Computed values

With r2SCAN+rVV10 and r2SCAN, we obtain for BaSrAuP (barium strontium gold phosphide) (F-43m, cubic) a maximum thickness-shear electromechanical coupling coefficient k² of 0.6 %, a max. e31,f (clamped film) of 0.25 C/m² and a maximum energy harvesting figure of merit of 0.22 GPa.
Calculations on zinc-blende InP (F-43m) with r2SCAN+rVV10 and r2SCAN yield a maximum thickness-shear electromechanical coupling coefficient k² of 0.0 %, a max. e31,f (clamped film) of 0.04 C/m² and a maximum energy harvesting figure of merit of 0 GPa.